Simulation summary

Formula, Space group, System, Theory, Result
MnTiF6, "Fm-3m, #225", "ε_[111] = -2%, uniaxial", MS-B86bl, "largest spin moment on one atom 4.624 μB; energy relative to the unstrained cell 1.051 meV/atom; uniaxial stress, positive in tension -0.796 GPa"
H4FeO2Br2, "C2/m, #12", -, PBEsol, largest spin moment on one atom 3.366 μB